DFT results

r2SCAN+rVV10 with HSE06 band edges run on paralaurionite (lead hydroxychloride), Cl-site vacancy, growth conditions giving the lowest defect formation energy finished: formation energy with the Fermi level at midgap = 0.54 eV
r2SCAN run on Zn3GaAl3 [P63/m, hexagonal] finished: formation energy from the elements = 0.1 eV/atom
r2SCAN run on lithium calcium borate [Pbca, orthorhombic] finished: energy separation ΔE to the next valence band = 0.03 eV
HSE06 run on (110)-oriented HfTiMoNi surface [F-43m, cubic], film 8.8 angstroms in thickness (remark: doubtful: it includes the strain energy of another functional's geometry) finished: surface energy = 2.3 J/m2
r2SCAN+rVV10 run on (H3O)Nd(SO4)2 [P21/c] finished: 1D u_rms(Nd) at 0 K = 0.033 Å, 1D u_rms(H) at 0 K = 0.153 Å, 1D u_rms(S) at 0 K = 0.042 Å, 1D u_rms(O) at 0 K = 0.064 Å
r2SCAN run on Ni3RhSe8 [R-3, rhombohedral] (remark: the magnetic order is undecided) finished: net magnetic moment μ = 0.1 Bohr magnetons per atom
r2SCAN+rVV10 run on C8H7BrO [Cc, monoclinic] finished: average on-site IFC (C) = 773 N/m, average on-site IFC (H) = 227 N/m, average on-site IFC (O) = 451 N/m, average on-site IFC (Br) = 133 N/m
r2SCAN run on AuSnAs [P3m1] finished: lowest zone-centre optic mode frequency (negative when imaginary) = 92.45 cm-1
r2SCAN run on Cu3AlSe4 [I-42m, tetragonal] finished: ρ = 5.29 g/cm3, E_compound − E_competing phases = 2 meV atom⁻¹, E_coh = 3.66 eV/atom, D(EF) = 0.75 per eV per atom
HSE06 + spin-orbit coupling run on Zn2Ti3O8 [C2/m, monoclinic], negative charge carriers (e⁻) finished: Seebeck coefficient (1e+18 cm⁻³ doping, 900 K) = -729 μV/K, Seebeck coefficient (1e+19 cm⁻³ doping, 900 K) = -531 μV/K, Seebeck coefficient (1e+20 cm⁻³ doping, 900 K) = -336 μV/K, Seebeck coefficient (1e+21 cm⁻³ doping, 900 K) = -162 μV/K
HSE06+BSE run on Cs2NaCoC6N6 [Fm-3m, cubic], biaxially strained by +3.6% in the (001) plane finished: excitation energy of the lowest-lying bright excitonic state = 5.552 eV, refractive index at λ = 589 nm from the Bethe–Salpeter equation = 1.608
optB88-vdW run on BaCuSn3 [I4mm, tetragonal], biaxially strained by +0.5% in the (100) plane finished: DOS within ~0.2 eV of EF = 0.300 states/eV per atom, energy difference ΔE with respect to the unstrained lattice = 0.105 meV atom⁻¹, average in-plane stress (tensile positive) = 0.228 GPa
r2SCAN+rVV10 run on C20H14ClNO2 [P-1] finished: formation energy from the elements = -0.1 eV/atom
MACE-MPA-0 (machine-learned potential) run on LaAg2Zn [R-3m, rhombohedral] finished: lowest zone-centre optic mode frequency (negative when imaginary) = 30.20 cm-1
LDA run on YAgS2 [P-3m1, trigonal] finished: formation energy from the elements = -1.4 eV/atom
r2SCAN+rVV10 shifted to the HSE06 gap run on InUBr6 [C2/m, monoclinic] finished: principal refractive index at 589 nm (axis inclined 34° to c) = 0.93, index of refraction at 589 nm along a principal axis tilted 48° from a = 2.11, RI at 589 nm (along b) = 2.18